ZnGeAsP (space group Cc), carriers: both by hybrid DFT (HSE06) → electron mass in HSE06, in the lightest direction 0.18 mₑ, electron mass in HSE06, in the heaviest direction 0.39 mₑ, density-of-states mass of the electrons in HSE06 0.43 mₑ, assured density-of-states mass of the electrons in HSE06 0.25 mₑ, complexity factor of the electrons in HSE06 2.5, assured complexity factor of the electrons in HSE06 1.5